Simulation summary

crystal & space group & measured & theory & result \\
\hline
ZrNiGe & Pnma & - & r2SCAN & shear modulus 90 GPa; Young's modulus 229 GPa \\
Zr3NbC4 & Pm-3m & - & r2SCAN & shear modulus 189 GPa; Young's modulus 454 GPa \\
Mn4(C2O4)(PO4)2·2H2O & P21/c & - & r²SCAN+U+rVV10 & shear modulus 23.2 GPa; Young's modulus 62.4 GPa; Poisson ratio 0.35; density 2.98 g/cm³; hydrostatic bulk modulus 67.2 GPa; universal anisotropy index 2.1 \\
type-VIII clathrate Si & - & Si (Fd-3m): shear modulus 64.1 GPa; Si (phase not stated): Young's modulus 160 GPa (polycrystal, microscale structure) & r2SCAN & shear modulus 52 GPa; Young's modulus 129 GPa \\
MgTiIr2 & Fm-3m & - & r2SCAN & shear modulus 126 GPa; Young's modulus 317 GPa \\
Mg2TiAl5 & I4/mmm & - & r2SCAN & shear modulus 47.1 GPa; Young's modulus 119 GPa; Poisson ratio 0.26; density 2.83 g/cm³; hydrostatic bulk modulus 83.9 GPa; universal anisotropy index 0.73 \\
La2YP3 & I4/mmm & - & r²SCAN+rVV10 & shear modulus 52.2 GPa; Young's modulus 129 GPa; Poisson ratio 0.23; density 4.87 g/cm³; hydrostatic bulk modulus 80.9 GPa; universal anisotropy index 0.56 \\
beta-NiC2O4 & - & - & r²SCAN+U & shear modulus 48 GPa; Young's modulus 116 GPa \\
IrGa2 & Cmcm & - & r2SCAN & shear modulus 83.0 GPa; Young's modulus 216 GPa; Poisson ratio 0.30; density 12 g/cm³; hydrostatic bulk modulus 180 GPa; universal anisotropy index 0.26 \\
Sc2NiP2 & P63/mmc & - & r2SCAN & shear modulus 62.9 GPa; Young's modulus 162 GPa; Poisson ratio 0.29; density 4.29 g/cm³; hydrostatic bulk modulus 123 GPa; universal anisotropy index 0.26 \\
InNbTeO5(TeO3) & Pca21 & - & r2SCAN & shear modulus 41.1 GPa; Young's modulus 105 GPa; Poisson ratio 0.27; density 6.10 g/cm³; hydrostatic bulk modulus 74.7 GPa; universal anisotropy index 0.81 \\
Ca2LaIn & P4/mmm & - & r2SCAN & shear modulus 23.8 GPa; Young's modulus 57.0 GPa; Poisson ratio 0.20; density 4.17 g/cm³; hydrostatic bulk modulus 31.3 GPa; universal anisotropy index 0.66 \\
Cr2PdC & R3m & - & r2SCAN & shear modulus 61.1 GPa; Young's modulus 162 GPa; Poisson ratio 0.33; density 7.70 g/cm³; hydrostatic bulk modulus 155 GPa; universal anisotropy index 0.41 \\
TaFeSi & Pnma & - & r2SCAN & shear modulus 114 GPa; Young's modulus 286 GPa; Poisson ratio 0.26; density 10.8 g/cm³; hydrostatic bulk modulus 195 GPa; universal anisotropy index 0.65 \\
K2NiZr2F12·6H2O & P21/c & - & r²SCAN+U & shear modulus 11.2 GPa; Young's modulus 29.8 GPa; Poisson ratio 0.33; density 2.83 g/cm³; hydrostatic bulk modulus 26.9 GPa; universal anisotropy index 1.4 \\
BaNiOsO6 & P312 & - & r2SCAN & shear modulus 28 GPa; Young's modulus 76 GPa \\
Ti3VO8 & C222 & - & r²SCAN+U & shear modulus 52 GPa \\
SrAl4O7 & C2/c & - & r2SCAN & shear modulus 53 GPa; Young's modulus 137 GPa \\
ScZrPt4Ga2 & P-6m2 & - & r2SCAN & shear modulus 58.3 GPa; Young's modulus 158 GPa; Poisson ratio 0.35; density 12.8 g/cm³; hydrostatic bulk modulus 177 GPa; universal anisotropy index 0.18 \\
SiP2O7 & P21/c & density 3.046 g/cm³ (AIII, monoclinic, single crystal, X-ray density, X-ray diffraction) & r2SCAN & shear modulus 123 GPa; Young's modulus 302 GPa; Poisson ratio 0.23; density 3.56 g/cm³; hydrostatic bulk modulus 185 GPa; universal anisotropy index 0.21 \\
C6H4BF3N2Se & P-1 & - & r²SCAN+rVV10 & shear modulus 7.3 GPa; Young's modulus 18.8 GPa; Poisson ratio 0.29; density 2.19 g/cm³; hydrostatic bulk modulus 14.1 GPa; universal anisotropy index 3.5 \\
YSc3S6 & P21/m & - & r2SCAN & shear modulus 41.2 GPa; Young's modulus 106 GPa; Poisson ratio 0.29; density 3.39 g/cm³; hydrostatic bulk modulus 81.1 GPa; universal anisotropy index 0.35 \\
ZnB2Se4 & I-4 & - & r2SCAN & shear modulus 45 GPa; Young's modulus 111 GPa \\
Ca3NiSi3 & C2/m & - & r2SCAN & shear modulus 29.4 GPa; Young's modulus 74.8 GPa; Poisson ratio 0.27; density 2.98 g/cm³; hydrostatic bulk modulus 48.9 GPa; universal anisotropy index 2.6 \\
CaCu2F9 & P321 & - & r2SCAN & shear modulus 22.2 GPa; Young's modulus 53.8 GPa; Poisson ratio 0.21; density 3.74 g/cm³; hydrostatic bulk modulus 28.0 GPa; universal anisotropy index 2.5 \\
NiCo2Te4 & C2/m & - & r2SCAN & shear modulus 42.3 GPa; Young's modulus 106 GPa; Poisson ratio 0.25; density 8.09 g/cm³; hydrostatic bulk modulus 70.3 GPa; universal anisotropy index 0.27 \\
MnFeRh4Al2 & P4/mmm & - & r2SCAN & shear modulus 115 GPa; Young's modulus 291 GPa; Poisson ratio 0.27; density 8.91 g/cm³; hydrostatic bulk modulus 210 GPa; universal anisotropy index 0.08 \\
K2Cu3Ge5O14 & P-1 & - & r²SCAN+U & shear modulus 34 GPa; Young's modulus 87 GPa \\
Ni4Au2Si7 & C2/m & - & r2SCAN & shear modulus 72.9 GPa; Young's modulus 191 GPa; Poisson ratio 0.31; density 7.65 g/cm³; hydrostatic bulk modulus 166 GPa; universal anisotropy index 0.81 \\
Zn2SnTe4 & P-42m & - & r²SCAN+rVV10 & shear modulus 20.5 GPa; Young's modulus 52.0 GPa; Poisson ratio 0.27; density 5.73 g/cm³; hydrostatic bulk modulus 37.1 GPa; universal anisotropy index 0.90 \\
Sc4CoRu2In & R-3m & - & r2SCAN & shear modulus 42.5 GPa; Young's modulus 114 GPa; Poisson ratio 0.34; density 6.58 g/cm³; hydrostatic bulk modulus 115 GPa; universal anisotropy index 0.20 \\
SrAu2ZnSn & I-4m2 & - & r2SCAN & shear modulus 19.0 GPa; Young's modulus 52.3 GPa; Poisson ratio 0.38; density 9.54 g/cm³; hydrostatic bulk modulus 70.7 GPa; universal anisotropy index 0.67 \\